Computed values

crystal	space group	functional	result
MnRb2Cl4	I4/mmm, No. 139	r2SCAN with spin–orbit coupling	MAE per unit volume 0.018 MJ/m³; MAE 0.022 meV per magnetic atom
Lu(ClO4)3·3H2O	P-1, No. 2	r2SCAN+rVV10	5d-projected electron count per Lu site in the occupied bands 1.2; centre of gravity of the occupied Lu 5d states with respect to the top of the valence band -4.41 eV; 4f-projected electron count per Lu site in the occupied bands 14; centre of gravity of the occupied Lu 4f states with respect to the top of the valence band -1.93 eV; 1s-projected electron count per H site in the occupied bands 0.3; centre of gravity of the occupied H 1s states with respect to the top of the valence band -6.81 eV